First-principles data

Formula & Symmetry & System & Method & Remark & Cell parameter a [angstrom] & b [angstrom] & Length of lattice vector c [angstrom] & Calculated density [g/cm^3] & Average nearest-neighbor distance [angstrom] & d$_{min}$(Mn–first shell) [angstrom] \\
\hline
Fe$_{2}$Mn$_{6}$Pd & C2/m, monoclinic & +1.6% biaxial strain in the (001) plane & DFT (PBEsol) & not the ground state; doubtful & 8.041 & 3.547 & 7.512 & 9.040 & 2.404 & 2.369 \\